Computed values

Compound & Symmetry & Case & Theory & Result \\
\hline
In1 S6 Ta3 & P6$_{3}$/mcm, hexagonal & - & HSE06 & computed band gap with spin-orbit coupling 0.00 eV \\
H1 S1 Ta1 & P$\bar{3}$m1, trigonal & - & HSE06 & computed band gap with spin-orbit coupling 0.00 eV \\
Se5 Te1 Y6 & C2/m, monoclinic & - & HSE06 & computed band gap with spin-orbit coupling 0.00 eV \\
NaRe2O2F6 & C2/m & - & r²SCAN & computed band gap with spin-orbit coupling 0.00 eV \\
Ag1 In4 Se8 Sn1 & R3m, rhombohedral & - & r2SCAN+rVV10 & computed band gap with spin-orbit coupling 0.00 eV \\
Cu$_{2}$Zn$_{0.5}$Mg$_{0.5}$SiS$_{4}$ & Pmn2$_{1}$, orthorhombic & randomly substituted solid solution & HSE06 & computed band gap with spin-orbit coupling 2.77 eV; computed gap bowing 0.37 eV \\
HfZrMnFe & F-43m & - & r²SCAN & computed band gap with spin-orbit coupling 0.00 eV \\
Ir1 Zr1 & P2$_{1}$/m, monoclinic & - & r²SCAN & computed band gap with spin-orbit coupling 0.00 eV \\